At the DFT-r2SCAN level, Hf3InN (Cmcm, No. 63) shows a shear modulus of 84.5 GPa, a Young's modulus of 213 GPa, a Poisson ratio of 0.26, a density of 12.5 g/cm³, a hydrostatic bulk modulus of 148 GPa and a universal anisotropy index of 0.37. According to DFT-r2SCAN, MgZnSnF6 (P312, No. 149) has a shear modulus of 25.0 GPa, a Young's modulus of 67.7 GPa, a Poisson ratio of 0.35, a density of 4.32 g/cm³, a hydrostatic bulk modulus of 73.6 GPa and a universal anisotropy index of 1.1.